DFT results

| Formula | Symmetry | Functional | Volume after relaxation with a machine learning potential [Å³/atom] | MLIP formation energy (MLIP-relaxed structures) [eV/atom] | MLIP energy above competing phases (MLIP-relaxed structures) [meV/atom] |
|---|---|---|---|---|---|
| Tl2Cu2SiSe4 | I222 | the learned potential PET-MAD, at its own relaxed structure and not DFT's | 24.53 | -0.395 | 51 |
| Al2LaPd2 | I4/mmm, no. 139 | the learned potential PET-MAD, at its own relaxed structure and not DFT's | 19.82 | -0.876 | 40 |